silver chloride (AgCl) (space group #186) was studied in PET-OMat-S (machine-learned potential), where its wavenumber of the lowest-lying optical phonon at the Brillouin zone centre (negative if imaginary) equals 25.72 cm^-1.
CaPt<sub>4</sub>Bi (space group #216) was studied in r2SCAN, where its average Bader volume of Ca equals 12.3 Å3, its average Bader volume of Pt equals 19.6 Å3 and its average Bader volume of Bi equals 21.9 Å3.